- KGdCdTe3 [Cmcm]: r²SCAN+rVV10 energy of formation -1.25 eV/atom
- ordered Ru2Ge0.5Si0.5 [P4/mmm]: r2SCAN meta-GGA energy of formation 0.05 eV/atom
- Ta(110) in contact with wurtzite-type GaN(10−10): r²SCAN+rVV10 (remark: this method failed its lab check) work of separation 3.40 J/m², work of adhesion (at most twice the metal's surface energy) 3.40 J/m², contact angle 79 degrees
- CsAuBr4 [P21/c]: r²SCAN+rVV10 energy of formation -0.88 eV/atom
- NbFeSn [F-43m]: r²SCAN+SOC orbital moments (spins along a, Nb) -0.013 μB, orbital moments (spins along a, Fe) 0.044 μB
- Mn2Fe2NiIrAl2 [P-4m2]: r2SCAN meta-GGA mean Bader basin volume (Mn) 10.7 Å³, mean Bader basin volume (Fe) 13.8 Å³, mean Bader basin volume (Ni) 15.8 Å³, mean Bader basin volume (Ir) 23.8 Å³, mean Bader basin volume (Al) 5.9 Å³
- krieselite (Al2GeO4F2), at T = 300 K: r2SCAN meta-GGA lattice thermal conductivity within one 100 nm grain (a) 11 W/(m K), lattice thermal conductivity within one 100 nm grain (b) 11 W/(m K), lattice thermal conductivity within one 100 nm grain (c) 12 W/(m K)
- VMo3SSe7 [P3m1]: rVV10 energy of formation -0.65 eV/atom
- C14 HfFe2 [P63/mmc]: r2SCAN meta-GGA states at Fermi level with spin-orbit coupling 0.51 per eV per atom, cohesive energy with spin-orbit coupling 5.32 eV/atom
- Cs3(HSeO4)(SeO4) [P21/m], (001) surface, ending in O over Cs: r2SCAN meta-GGA outer atoms move out from slab middle (O) 0.04 Å
- Nb3W5 [Im-3m], ε_biax = -2.4% in the (001) plane: DFT (PBEsol) density of states within about 0.2 eV of the Fermi level 0.456 states/eV per atom, energy relative to the unstrained cell 28.48 meV/atom, mean in-plane stress, positive in tension -11.97 GPa
- CsGdCo4Si4 [P4/mmm]: r2SCAN meta-GGA density 5.80 g/cm³, cohesive energy 4.60 eV/atom, states at Fermi level 0.39 per eV per atom